| formula | symmetry | theory | result |
|---|---|---|---|
| TlGdW2O8 | C2/c | r2SCAN | dNN(W–O) 1.78 Å; dNN(Gd–O) 2.32 Å; dNN(Tl–O) 2.81 Å |
| TiZn7 | Fm-3m | r2SCAN | dNN(Ti–Zn) 2.75 Å; nearest-neighbour spacing d(Zn–Zn) 2.75 Å |
| RbCdCrF6 | Imma | r2SCAN+U | dNN(Cr–F) 1.90 Å; dNN(Cd–F) 2.15 Å; dNN(Rb–F) 2.94 Å |
| BiNF3 | C2/c | r2SCAN+rVV10 | nearest-neighbour spacing d(N–N) 1.09 Å; dNN(Bi–F) 2.09 Å |
| SrHfRh | P4/nmm | r2SCAN | dNN(Hf–Rh) 2.65 Å; dNN(Sr–Rh) 3.49 Å |
| ZrFeSn | P-62m | r2SCAN | dNN(Fe–Sn) 2.67 Å; dNN(Zr–Fe) 2.86 Å |
| YIr2GeSi | P4/nmm | r2SCAN | dNN(Ir–Si) 2.33 Å; dNN(Ir–Ge) 2.48 Å; dNN(Y–Ir) 3.13 Å |
| K2NaCo2F7 | C2 | r2SCAN+U | dNN(Co–F) 2.02 Å; dNN(Na–F) 2.42 Å; dNN(K–F) 2.61 Å |
| BaSrSi | P4/nmm | r2SCAN | dNN(Sr–Si) 3.21 Å; dNN(Ba–Si) 3.23 Å |
| RhCu5Al6 | Cmmm | r2SCAN | dNN(Cu–Al) 2.53 Å; dNN(Rh–Al) 2.56 Å |
| Rb2MgSiS4 | Fddd | r2SCAN+rVV10 | dNN(Si–S) 2.14 Å; dNN(Mg–S) 2.40 Å; dNN(Rb–S) 3.43 Å |
| C12H8Cl2N4Ni | Fdd2 | r2SCAN+rVV10 | dNN(C–H) 1.08 Å; dNN(C–N) 1.16 Å; nearest-neighbour spacing d(C–C) 1.38 Å; dNN(Ni–N) 2.06 Å; dNN(Ni–Cl) 2.40 Å |
| BaHf(AsO4)2 | P-3 | r2SCAN | dNN(As–O) 1.65 Å; dNN(Hf–O) 2.06 Å; dNN(Ba–O) 3.03 Å |
| CrTi6O12 | P-1 | r2SCAN+U | dNN(Ti–O) 1.89 Å; dNN(Cr–O) 1.95 Å |
| AlTeS2 | R-3m | r2SCAN | dNN(Al–S) 2.42 Å; dNN(Te–S) 2.66 Å |
| Zr2Ir2Ga | Immm | r2SCAN | dNN(Ir–Ga) 2.54 Å; dNN(Zr–Ir) 2.76 Å |
| CaRuAs2 | P4/nmm | r2SCAN | dNN(Ru–As) 2.43 Å; nearest-neighbour spacing d(As–As) 2.84 Å; dNN(Ca–As) 3.06 Å |
| MgB2O(OH)6 | P4_2/n | r2SCAN | dNN(H–O) 0.97 Å; dNN(B–O) 1.45 Å; dNN(Mg–O) 2.07 Å |
| Ba5NiAg | C2/c | r2SCAN | dNN(Ba–Ni) 2.97 Å; dNN(Ba–Ag) 3.33 Å |
| Ac3RuO6(BO3) | P6_3 | r2SCAN | dNN(B–O) 1.38 Å; dNN(Ru–O) 1.88 Å; dNN(Ac–O) 2.49 Å |
| TlZnSnBr5 | C2/c | r2SCAN+rVV10 | dNN(Zn–Br) 2.41 Å; dNN(Sn–Br) 2.85 Å; dNN(Tl–Br) 3.19 Å |
| C15H17N3OS | P-1 | r2SCAN+rVV10 | dNN(C–H) 1.08 Å; dNN(C–N) 1.30 Å; nearest-neighbour spacing d(N–N) 1.35 Å; dNN(C–O) 1.36 Å; nearest-neighbour spacing d(C–C) 1.38 Å; dNN(C–S) 1.73 Å |
| ZrPd5Au2 | Pbam | r2SCAN | dNN(Zr–Pd) 2.73 Å; dNN(Pd–Au) 2.79 Å |
| Y2Ag5Al5 | Pmmm | r2SCAN | dNN(Ag–Al) 2.66 Å; dNN(Y–Ag) 3.04 Å |